Simulation summary

Compound & Symmetry & Case & Functional & Remark & Result \\
\hline
Pt$_6$AuGa & P4/mmm & - & DFT-r2SCAN & - & average Pt Bader charge -0.18 e; average Au Bader charge 0.05 e; average Ga Bader charge 1.06 e \\
rock-salt MgS & Fm-3m & Li on Mg's site, in the growth that favours it most & r²SCAN with HSE06 band edges & further charges may be stable & E$_f$(q = 0, E$_F$ = E$_{VBM}$) 0.97 eV; E$_f$(q = -1, E$_F$ = E$_{VBM}$) 1.50 eV \\
In$_2$Ti$_2$O$_7$ & C2/m & Ti-site vacancy (V$_\text{Ti}$) & r²SCAN with HSE06 band edges & further charges may be stable & zero-phonon energy for hole capture at a centre of charge -1 2.47 eV; Franck–Condon relaxation energy on hole trapping by the -1 charge state 1.63 eV; vertical emission energy for radiative hole capture by the -1 state 0.84 eV; photoluminescence linewidth at room temperature for recombination of a valence-band hole with the defect in charge state -1 0.74 eV \\
SrHfNb$_2$O$_8$ & P-3m1 & - & DFT-PBEsol & - & elastic Debye temperature θ$_D$ 258.5 K \\
a-AsTeSe (atomic ratio As:Te:Se = 50:16:34) & - & - & r²SCAN+rVV10 & a learned potential made the glass & harmonic c$_V$ at 100 K 0.211 kJ/(kg K); harmonic c$_V$ at 150 K 0.248 kJ/(kg K); harmonic c$_V$ at 200 K 0.266 kJ/(kg K); harmonic c$_V$ at 250 K 0.276 kJ/(kg K); harmonic c$_V$ at room temperature 0.281 kJ/(kg K); harmonic c$_V$ at 400 K 0.287 kJ/(kg K) \\
GdBiO$_3$ & Cm & - & DFT-r2SCAN & - & V$_{zz}$ at the Gd nucleus 17.5 ×10²¹ V/m²; EFG asymmetry (Gd) 0.53; magnitude of e²qQ/h at the Gd site 537 MHz; highest-frequency Gd NQR line 281 MHz \\
Hf$_2$InB & R-3m & - & DFT-r2SCAN & - & resistivity–mean free path product along the worst axis 26.4 ×10⁻¹⁶ Ω m² \\
Zr5N6F2 & R-3m & - & r²SCAN+rVV10 & - & incompressibility 196 GPa \\
Ti$_2$GaN & R-3m & - & PET-OMat-S (machine-learned potential) & - & enthalpy of formation -1.20 eV/atom \\
SrBiO$_3$ & R-3c & - & DFT-r2SCAN & - & ratio of absorption cross-section to particle volume for a small sphere suspended in water at wavelengths of 400 to 700 nm 5.0 μm²/μm³; ratio of absorption cross-section to particle volume for a small sphere suspended in water at wavelengths of 700 to 1350 nm 30 μm²/μm³ \\
NaTl2AsI6 & R3 & - & r²SCAN+rVV10 & - & average Na Bader charge 0.86 e; average Tl Bader charge 0.64 e; average As Bader charge 0.69 e; average I Bader charge -0.47 e \\
TaVCN & P-3m1 & - & DFT-PBEsol & - & lowest optical phonon frequency at Γ (imaginary shown as negative) 96.62 cm-1; ab-plane electron-phonon resistivity at room temperature 37.61 μΩ cm; 300 K lattice-scattering resistivity along c 78.61 μΩ cm; λ 0.650; electron mean free path (EMFP) at room temperature 2.454 nm \\
SrTiGeO$_5$ & P2$_1$/c & - & DFT-r2SCAN & - & electron Fröhlich parameter α$_e$ 3.31; electron polaron binding energy 264 meV; α$_h$ 5.50; polaron binding energy for holes 460 meV; average LO phonon energy 77 meV \\
Hf3Nb3Al2 & Pmmm & - & DFT-r2SCAN & - & modulus of rigidity (G) 57.2 GPa; Young modulus 151 GPa; Poisson's ratio ν 0.32; calculated density 9.59 g/cc; bulk modulus (K) 136 GPa; universal anisotropic index 1.2 \\
Hf2PtS6 & P-3m1 & - & HSE06+D3(BJ) & - & enthalpy of formation -1.43 eV/atom \\
a-GeSe (atomic ratio Ge:Se = 36:64) & - & - & r²SCAN+rVV10 & a learned potential made the glass & mass density (ρ) 4.201 g/cc; Young modulus 17.426 GPa; average coordination number 2.713; average bond distance 2.386 angstrom; energy of formation -0.198 eV/atom \\
BaCuScSeS2 & Cmcm & - & r²SCAN shifted to the HSE06 gap & - & computed absorption onset relative to the band gap 0.76 eV; direct absorption onset at α = 10 μm⁻¹ 3.06 eV; coefficient of direct absorption for 589 nm light 0.58 per μm; ideal solar conversion efficiency of a 0.5 micron thick PV cell without phonon-assisted absorption 13.9 % \\
CaY$_2$HfSe$_6$ & Pmn2$_1$ & - & r²SCAN+rVV10 & - & enthalpy of formation -1.95 eV/atom \\
NpOAt & P4/nmm & - & r²SCAN+rVV10 & - & m$_e$* (∥ ab) 6.7 m₀ \\
Cs$_3$LaI$_6$ & P4$_2$/m & Cl at the I position (Cl$_\text{I}$) (5-fold site), substitution level 1/24 & DFT-HSE06 & - & a-axis length 10.76 angstrom; c-axis lattice parameter 8.914 angstrom; mean dopant–nearest-neighbour distance 2.733 angstrom; change in cell volume per atom -0.549 % \\
B$_6$P$_5$As & Cm & - & GFN1-xTB (tight binding) & - & V/N 12.2 A^3/atom \\
HfTiV2Ge2 & I4mm & Ta substituting for V, 1 in 10 & SCAN+rVV10 & - & density of states N(E) averaged over approximately E$_F$ ± 0.4 eV 0.554 states/eV per atom \\
CsLiWO$_4$ (lithium cesium tungstate) & Cc & - & DFT-HSE06 & - & computed bandgap energy 6.27 eV \\
monoclinic Pt$_3$Si & - & - & DFT-r2SCAN & - & frequency-pressure slope of the highest phonon mode 2.2 cm-1/GPa; Grüneisen parameter of the highest-frequency mode 1.23; minimum phonon Gruneisen parameter with a low-frequency cutoff of 50 cm-1 0.2; elastic bulk modulus 216 GPa \\
NbV$_2$N & C2/m & - & DFT-HSE06 & doubtful: it includes the strain energy of another functional's geometry & enthalpy of formation -0.85 eV/atom \\
Ni$_4$ZnAl$_3$ & P4/mmm & - & DFT-r2SCAN & - & enthalpy of formation -0.57 eV/atom \\
CrI$_2$Cl & C2/m & - & r²SCAN+U+rVV10 shifted to the HSE06 gap & - & computed absorption onset relative to the band gap 0.45 eV; direct absorption onset at α = 10 μm⁻¹ 2.48 eV; coefficient of direct absorption for 589 nm light 0.25 per μm; ideal solar conversion efficiency of a 0.5 micron thick PV cell without phonon-assisted absorption 14.8 % \\
a-GeSiAsSe (atomic ratio Ge:Si:As:Se = 20:12:5:63) & - & - & r²SCAN+rVV10 & a learned potential made the glass; this method failed its lab check; its conductivities tend to be low & harmonic (Allen-Feldman) thermal conductivity at 600 K 0.155 W/mK \\
L10 CoPt & P4/mmm & Hf substituting for Co, 1 in 16 & DFT-PBEsol & - & a-axis length 2.673 angstrom; c-axis lattice parameter 3.702 angstrom; ⟨d⟩ from the doped site to its 12 NNs 2.717 angstrom; change in cell volume per atom 2.085 % \\
Pt$_4$Ag & I4/m & at the lattice parameters of Pt$_4$Cu & DFT-r2SCAN & - & density of states N(E) averaged over approximately E$_F$ ± 0.2 eV 1.170 states/eV per atom \\
CrF$_5$ (chromium(V) fluoride) & C2/c & - & r²SCAN+U+rVV10 & - & V$_{zz}$ at the Cr nucleus -12.0 ×10²¹ V/m²; EFG asymmetry (Cr) 0.23; magnitude of e²qQ/h at the Cr site 43.5 MHz; highest-frequency Cr NQR line 21.9 MHz \\
Ni(111) [Fm-3m]/SrAgP(0001) [P6$_3$/mmc] & - & - & r²SCAN+rVV10 & this method failed a lab check: work of separation & work of separation 2.36 J m-2 \\